According to r²SCAN, lanthanum hafnate pyrochlore has an n-type DOS effective mass of 12 m_0, an effective density of states in the conduction band at 300 K of 9.9e+20 cm^-3, a ΔE to next CB of 0.00 eV, an effective mass (holes) of 1.5 m_0, a hole DOS effective mass of 3.1 m_0 and a N_v at 300 K of 1.4e+20 cm^-3.